Computed values

OFR2 run on Zr₃Mo (Immm) finished: density of states within about 0.2 eV of the Fermi energy = 1.054 states/eV per atom, mean Fermi velocity ⟨v_F⟩ = 3.630 10⁵ m/s
r²SCAN run on La₄CO₃ (Cmmm) finished: compression modulus = 123 GPa
r²SCAN run on YZr2Cu4Si4 (Immm) finished: main component V_zz of the EFG tensor at Cu = -1.51 ×10²¹ V/m², η_Q(Cu) = 0.75, magnitude of the Cu quadrupole coupling constant = 8.03 MHz, highest NQR transition frequency for Cu = 4.38 MHz
r2SCAN+U run on Ce5Hf2O12 (C2/m) finished: mean net atomic charge of Ce from Bader analysis = 2.23 e, mean net atomic charge of Hf from Bader analysis = 2.64 e, mean net atomic charge of O from Bader analysis = -1.37 e
r2SCAN+rVV10 run on Pd₃As₂S₈ (P3̄m1), absolute temperature 300 K finished: third-order force as a percentage of the second-order force for classical thermal displacements = 18, 4ph percentage of the scattering rate of heat-carrying modes = 9, coherence contribution to lattice thermal conductivity in percent = 3
r²SCAN run on YMnNi₂Ge₂ (P3̄m1) finished: volumetric mass density = 7.17 g/cm3, E_compound − E_competing phases = -41 meV per atom, E_coh = 4.73 eV/atom, DOS at E_F = 0.38 per eV per atom
HSE06+SOC run on Ba₂SrMoO₆ (I4/m), holes finished: S (900 K, doping 1e+18 cm⁻³) = 883 μV K⁻¹, S (900 K, doping 1e+19 cm⁻³) = 685 μV K⁻¹, S (900 K, doping 1e+20 cm⁻³) = 487 μV K⁻¹, S (900 K, doping 1e+21 cm⁻³) = 289 μV K⁻¹
r²SCAN run on GeSi₇ (R3m) finished: minimum optical phonon frequency ω_min at the Γ point (imaginary modes negative) = 82.56 cm^-1, lattice thermal conductivity at 300 K, averaged over x, y and z = 74.07 W/mK, κ_ph(300 K) perpendicular to the c axis = 86.78 W/mK, lattice thermal conductivity parallel to c (300 K) = 48.65 W/mK, direction-averaged lattice contribution to the thermal conductivity at 300 K with every element isotopically pure = 82.90 W/mK
r²SCAN run on Mg₃AuGa₃Ge₂ (P6̄2m) finished: maximum ρλ over the transport axes = 19.9 ×10⁻¹⁶ Ω m²
r²SCAN run on MgGa2S4 (C2/c), (110) surface, ending in S (out of GaS) over Ga (out of GaS), S (out of GaS), Ga (out of GaS) and S finished: shift of the outer S atoms toward the vacuum, relative to the slab midplane = -0.08 Å
r²SCAN run on Sr₂W₂N₅ (C2/m) finished: elastic stiffness C44 = 73.3 GPa, elastic stiffness C55 = 63.7 GPa, elastic stiffness C66 = 64.8 GPa, elastic stiffness C15 = -11.7 GPa, elastic stiffness C25 = 24.5 GPa, elastic stiffness C35 = -6.9 GPa
r²SCAN run on Sc2WO6 (P42/mnm) finished: hole effective mass in the Fröhlich model = 2.1 mₑ, Fröhlich effective mass for electrons = 2.4 mₑ
r²SCAN run on TaPd6Cu (P4/mmm) finished: L* = 84, CIE a* = -2, b* coordinate in CIELAB colour space = 2, chroma C* = 3
r2SCAN with HSE06 band edges run on Nb₃Sn/O-terminated diamond (001) Schottky contact (remark: this method failed its lab check) finished: electron Schottky barrier = 3.27 eV, hole Schottky barrier = 2.03 eV
r²SCAN run on PbReO₄I (Pmn2₁) finished: E above hull = 19 meV per atom, E_coh = 4.80 eV/atom, volumetric mass density = 6.78 g/cm3, energy of formation including the spin-orbit interaction = -1.460 eV/atom
GGA-PBEsol run on Ta₂Si₆C₇Ge (R3m) finished: atomic volume = 12.2 A^3/atom
HSE06+SOC run on Sr3Ga2P4 (C2/c) finished: σ/τ at zero doping and T = 900 K = 9.7e-05 ×10¹⁸ per Ω m s
r2SCAN+rVV10 run on ZnN₂H₄Te (P2₁) finished: calculated band gap of the nonpolar reference structure = 2.57 eV
r²SCAN run on CaSc₄S₆ (Cmcm) finished: reflection dip wavelength λ_dip = 680 nm, R_min at the reflectivity dip = 6 %
r2SCAN+rVV10 run on AgSnSe (P2₁/c) finished: heat of formation = -0.21 eV/atom
r²SCAN run on La₃Pd₃Zn₈ (Immm) finished: compression modulus = 81 GPa
r²SCAN run on ScHf₃Zr₂N₆ (C2/m) finished: atomic volume = 11.7 A^3/atom
r²SCAN run on Hf2MoRu (P4/mmm) finished: reflectance at 450 nm = 48 %, reflectance at 550 nm = 53 %, reflectance at 633 nm = 51 %, reflectance at 650 nm = 51 %
r²SCAN run on Mg5MnSe6 (C2/m) finished: calculated E_g^dir = 2.13 eV
r2SCAN+rVV10 run on SrRhSb(001) (P2₁/c), outermost layer Sb, subsurface Sr finished: E_vac − E_F = 3.76 eV
PBEsol+DMFT at 600 K with a fixed double counting, paramagnetic run on Gd₂CoSn₄ (Amm2), double counting: fixed, bands: pbesol, kelvin: 600 finished: E_g (DMFT, paramagnetic) = 0.0 eV, m*/m_DFT from DMFT = 1.18, Sommerfeld coefficient γ per formula unit from DMFT = 10.6 mJ/(mol K²), largest long-lived local moment of the paramagnet along a single axis from dynamical mean-field theory = 0.21 μB, maximum DMFT instantaneous local moment √⟨m_z²⟩ = 1.37 μB
r2SCAN shifted to the HSE06 gap+SOC run on Li3Tl2Br5 (C2/m) finished: principal index of refraction at λ = 589 nm with vibration direction 3° from c = 2.06, RI at 589 nm (along b) = 2.07, index of refraction at 589 nm approximately perpendicular to the bc-plane = 2.11
HSE06 run on Al₄V₂O₉ (P3̄c1) finished: calculated E_g^dir = 2.62 eV, volumetric mass density = 4.34 g/cm3, E_compound − E_competing phases = 32 meV per atom
r2SCAN+rVV10 and r2SCAN run on AgMg2InSe4 (I-42m) finished: maximum longitudinal piezoelectric modulus e = 0.25 C/m2, highest longitudinal piezoelectric charge constant d = 6.0 pC/N, max. piezo charge constant d (shear mode) = 10.5 pC/N, absolute value of the hydrostatic piezoelectric modulus d_h = 0.0 pC/N, effective g_33 along the optimum direction = 80.7 mV m/N, maximum thickness-mode electromechanical coupling coefficient k_t² = 1.1 %
r²SCAN run on Zr₂Mn₂Sn (Cmmm) finished: free-carrier plasma frequency = 2.80 eV, rms band velocity at the Fermi level = 2.80 ×10⁵ m/s, bulk resistivity × electron mean free path = 19.8 ×10⁻¹⁶ Ω m², lowest free-carrier plasma energy = 1.91 eV, maximum plasma frequency = 3.88 eV, best-axis ρλ = 12.5 ×10⁻¹⁶ Ω m²
r2SCAN+U run on Rb₂MnV₂O₇ (P4₂/mnm) finished: E above hull = 0.0 meV per atom, volumetric mass density = 3.34 g/cm3
MS-PBEl run on Mg₄STe₃ (Amm2) finished: average electron effective mass = 0.27 mₑ